Task: estimate the r²SCAN result for monoclinic niobium diantimonide (NbSb2) (C2/m).
Answer: dω/dP of the highest-frequency phonon 4.1 cm-1/GPa, mode Grüneisen parameter γ(ω_max) 1.69, minimum Grüneisen coefficient of vibrational modes with wavenumbers of at least 50 cm-1 0.8 and incompressibility 102 GPa

Q: What does r²SCAN give for TiSe (Pnma)?
A: The dω/dP of the highest-frequency phonon is 3.3 cm-1/GPa, the mode Grüneisen parameter γ(ω_max) is 1.22 and the incompressibility is 106 GPa.

Q: What does r²SCAN+rVV10 give for cubic ordered InAs0.75P0.25 (P-43m)?
A: The dω/dP of the highest-frequency phonon is 6.8 cm-1/GPa, the mode Grüneisen parameter γ(ω_max) is 1.42, the minimum Grüneisen coefficient of vibrational modes with wavenumbers of at least 50 cm-1 is -2.2 and the incompressibility is 63 GPa.

Task: estimate the r²SCAN result for tetragonal cobalt thiogallate (CoGa2S4) (I-4).
Answer: dω/dP of the highest-frequency phonon 8.2 cm-1/GPa, mode Grüneisen parameter γ(ω_max) 1.16, minimum Grüneisen coefficient of vibrational modes with wavenumbers of at least 50 cm-1 -0.1 and incompressibility 51 GPa

Q: What does r²SCAN give for hexagonal Nd3MnGaS7 (P6_3)?
A: The dω/dP of the highest-frequency phonon is 7.9 cm-1/GPa, the mode Grüneisen parameter γ(ω_max) is 1.26, the minimum Grüneisen coefficient of vibrational modes with wavenumbers of at least 50 cm-1 is 0.2 and the incompressibility is 61 GPa.

Task: estimate the r²SCAN+rVV10 result for tetragonal MgGa2SnAs4 (I-42m).
Answer: dω/dP of the highest-frequency phonon 8.2 cm-1/GPa, mode Grüneisen parameter γ(ω_max) 1.58, minimum Grüneisen coefficient of vibrational modes with wavenumbers of at least 50 cm-1 -1.8 and incompressibility 64 GPa

Task: estimate the r²SCAN result for wurtzstannite copper zinc silicon selenide.
Answer: dω/dP of the highest-frequency phonon 6.1 cm-1/GPa, mode Grüneisen parameter γ(ω_max) 1.05, minimum Grüneisen coefficient of vibrational modes with wavenumbers of at least 50 cm-1 -1.3 and incompressibility 71 GPa

Task: estimate the r²SCAN result for monoclinic Zn2MoO4(SeO3) (P2_1).
Answer: dω/dP of the highest-frequency phonon 2.1 cm-1/GPa, mode Grüneisen parameter γ(ω_max) 0.10, minimum Grüneisen coefficient of vibrational modes with wavenumbers of at least 50 cm-1 -1.4 and incompressibility 43 GPa